First-principles data

With r²SCAN, we obtain for wurtzite BeO in P63mc a thermal-expansion term (dE_g/dT)_TE at 300 K of -0.18 meV/K, a band gap shift due to zero-point lattice expansion of -172 meV and an implicit (lattice dilation) shift of E_g at 300 K from its static-lattice value of -191 meV. With r2SCAN+rVV10, we obtain for InAlNbSe5 in P1 a ΔE_f of -0.86 eV/atom. Calculations on NbV3(PO4)6 in P1 with r2SCAN+U yield a modulus of rigidity (G) of 41.9 GPa, a Young's modulus E of 101 GPa, a Poisson's ratio (μ) of 0.21, a mass per unit volume of 3.03 g/cm^3, a hydrostatic bulk modulus of 56.9 GPa and an elastic anisotropy index Aᵁ of 1.5. Calculations on Mg2ZnNpO6 in R3 with r2SCAN+U yield a μ_Np of 1.08 Bohr magnetons.